DFT (r2SCAN) run on Ti2Mn2Rh2AlGe (P-4m2) finished: mean density of states in a window of roughly ±0.2 eV centred on E_F = 0.655 states/eV per atom, spin polarization P close to the Fermi level = -89.13 %, largest local spin magnetic moment μ_spin = 0.747 μB
DFT (r2SCAN) run on CaSnB12 (Fm-3m) finished: formation energy relative to the convex hull = 104 meV per atom, cohesive energy E_c = 5.82 eV/atom, ρ_calc = 3.31 g cm⁻³, E_form (SOC) = -0.132 eV/atom
DFT (r2SCAN) run on LaPdAgGe2 (I-4m2) finished: density of states at the Fermi level = 0.36 per eV per atom
DFT (r2SCAN) run on Rb2Au6SnPb (R3m) finished: mean density of states in a window of roughly ±0.2 eV centred on E_F = 0.117 states/eV per atom
DFT (r2SCAN) run on Sc2MnSi (Amm2) finished: ε_2^inter(0.5 eV) = 23, ε_2^inter(0.75 eV) = 24, ε_2^inter(1 eV) = 26, ε_2^inter(1.25 eV) = 22, ε_2^inter(1.5 eV) = 22, ε_2^inter(2 eV) = 20
hybrid DFT (HSE06) run on Pt6Ag2B (Fm-3m) finished: calculated electronic band gap = 0.00 eV
DFT (r2SCAN) run on BaMgCu2 (P6_3/mmc) (remark: metallic, and in good metals electrons carry most of the heat) finished: bulk/shear modulus ratio = 2.80, longitudinal speed of sound = 3.45 km s⁻¹, sound velocity v_T (shear mode) = 1.70 km s⁻¹, Debye sound velocity v_D = 1.91 km s⁻¹, Debye temperature = 195 K, κ_min = 0.45 W/mK
r2SCAN+rVV10 with HSE06 band edges run on CsTeSe3 (P21/c), Cl on Se's site, site 4e at 0.35 0.01 0.71 (remark: further charges may be stable) finished: (+/-) thermodynamic transition level above the valence band edge = 0.30 eV, (+/-) thermodynamic transition level below the conduction band edge = 1.00 eV